At the DFT (PBEsol) level, Pd2Fe7 (No. 162) (remark: doubtful: the cells may be in different spin or electronic states, so their differences needn't come from the stated change) shows a volume of the conventional unit cell (Z = 1) of 110.8 Å³.
At the DFT (PBEsol) level, ordered ZrMo0.5W0.5Si (No. 12) shows a unit cell volume of 202.0 Å³ and a number of atoms in the cell of 12.
At the rigid-ion Morse (force field) level, ilmenite-type calcium stannate shows a cell volume V (hexagonal axes, 30 atoms) of 401.2 Å³.
According to DFT (r2SCAN), Sc2Te (No. 129) has a volume of the unit cell of 160.5 Å³ and a number of atoms in the cell of 6.
According to PET-OMat-S (machine-learned potential), BaSeO3 (barium selenite) (No. 11) has a unit cell volume of 185.1 Å³ and a number of atoms in the cell of 10.
According to Stillinger-Weber (force field), Cd5S2Se2Te (I-4m2) has a conventional cell volume of 552.9 Å³ and a number of formula units Z of 2.
At the PET-OMATPES (a learned potential that was trained on r2SCAN), at its own relaxed structure and not DFT's level, spherocobaltite (cobalt carbonate) shows a conventional cell volume (hexagonal axes) of 277.8 Å³ and a number of atoms in the cell of 30.
At the DFT (r2SCAN) level, SrMo6Se8 (No. 148) shows a volume of the conventional unit cell (hexagonal axes, Z = 3) of 980.1 Å³.
According to PBEsol+D3(BJ), InGaAsSb (No. 25) has a unit cell volume of 110.0 Å³, a number of formula units Z of 1 and a volume per atom of 27.50 Å³.
According to r2SCAN+rVV10, RbKCdBr4 (No. 11) has a unit cell volume (Z = 2) of 495.9 Å³.
At the rVV10 level, PtOS (P3m1) shows a volume of the conventional unit cell of 44.44 Å³ and a number of formula units Z of 1.
According to hybrid DFT (HSE06), CsSnICl2 (No. 8) has a volume of the conventional unit cell (Z = 2) of 430.4 Å³.
According to DFT (PBEsol), BaSrZrNbO6 (F-43m) has a volume of the conventional unit cell of 550.3 Å³ and a number of formula units Z of 4.
At the DFT (r2SCAN) level, 12R-Ba4CeMn3O12 shows a conventional cell volume (hexagonal axes) of 838.2 Å³, a number of atoms in the cell of 60 and a volume per atom of 13.97 Å³.
At the DFT (r2SCAN) level, Si2Se (No. 64) shows a volume of the conventional unit cell of 508.1 Å³ and a number of formula units Z of 8.
At the DFT (PBEsol) level, ordered Hg0.8Cd0.2Se0.2Te0.8 (No. 160) shows a cell volume V (hexagonal axes, 30 atoms) of 998.5 Å³ and a volume per atom of 33.28 Å³.
At the DFT (r2SCAN) level, LaCuAs2 (No. 42) shows a cell volume V of 670.4 Å³ and a number of formula units Z of 8.
At the hybrid DFT (HSE06) level, NpPd2Si2 (No. 139) (remark: not the ground state) shows a cell volume V (10 atoms) of 174.6 Å³ and a volume per atom of 17.46 Å³.
At the PET-OMAD-S (machine-learned potential) level, LaNbO4 (lanthanum niobate) (No. 13) shows a unit cell volume (12 atoms) of 168.3 Å³.
At the DFT (PBEsol) level, SrO2 (I4/mmm) shows a unit cell volume (Z = 2) of 81.81 Å³ and a volume per atom of 13.64 Å³.
According to DFT (PBEsol), U2Zr (No. 191) has a cell volume V of 59.12 Å³ and a number of formula units Z of 1.
According to r2SCAN+rVV10, C9H14ClNO4 (No. 2) has a unit cell volume (58 atoms) of 509.2 Å³.
According to DFT (PBE), NiCu4 (C2/m) has a unit cell volume (10 atoms) of 117.1 Å³.
According to DFT (PBE), SiGe (No. 194) has a unit-cell volume of 73.16 Å³ and a number of formula units Z of 2.